First-principles data

When monoclinic C4H6S (C2/c, No. 15) is calculated with r2SCAN+D3(BJ) (remark: doubtful: two programs disagree under rVV10), the cell volume (132 atoms) is 1361 Å³ and the volume per atom is 10.31 Å³. We ran DFT-PBE on cubic TiNb (Pm-3m, No. 221) and found that its cell volume is 34.81 Å³ and its number of atoms in the cell is 2. When orthorhombic Al5Cu (Pmmm, No. 47) is calculated with optPBE-vdW, the cell volume is 94.80 Å³ and the number of formula units Z is 1. We ran vdW-DF-C09 on trigonal ordered HfS1.5Te0.5 (P3m1, No. 156) and found that its cell volume is 140.7 Å³, its number of atoms in the cell is 6 and its volume per atom is 23.45 Å³. When orthorhombic NiKO2 (Cmcm, No. 63) is calculated with r2SCAN+rVV10, the cell volume is 266.7 Å³ and the number of atoms in the cell is 16. When triclinic SnTeSe (P1, No. 1) is calculated with vdW-DF3-opt2, the cell volume (Z = 3) is 252.4 Å³ and the volume per atom is 28.05 Å³. We ran BLYP on orthorhombic LiAuNb (Cmme, No. 67) (remark: doubtful: it relaxed to a cell whose proportions differ from the given one's by over 8%) and found that its cell volume (Z = 4) is 209.5 Å³. We ran DFT-PBEsol on Y2Sc2BiS3 (Cmmm) and found that its cell volume (16 atoms) is 337.5 Å³. We ran r2SCAN+rVV10 on rhombohedral SrGeF (R-3m, No. 166) and found that its cell volume (hexagonal axes, Z = 6) is 370.1 Å³. We ran SevenNet-l3i5 (machine-learned potential) on hexagonal NbP (niobium phosphide) (P6_3/mmc, No. 194) and found that its cell volume is 78.22 Å³ and its number of formula units Z is 2. When orthorhombic Ti4Bi2NaKO12 (Amm2, No. 38) is calculated with DFT-r2SCAN, the cell volume is 504.4 Å³ and the number of formula units Z is 2. We ran PBE+U on CsK2MnF5 (P4/mbm) and found that its cell volume is 361.8 Å³ and its number of formula units Z is 2. When rhombohedral ordered Mg0.5Cd0.5S0.5Te0.5 (R3m, No. 160) is calculated with DFT-PBE, the cell volume (hexagonal axes) is 353.3 Å³ and the number of atoms in the cell is 12. We ran DFT-PBEsol on AuAl (Pnma) and found that its cell volume (8 atoms) is 136.2 Å³. When AlSiTe3 (P-31m) is calculated with HSE06+D3, the cell volume is 269.9 Å³ and the number of formula units Z is 2. When TaO (R-3m) is calculated with DFT-r2SCAN, the cell volume (hexagonal axes, Z = 3) is 65.88 Å³.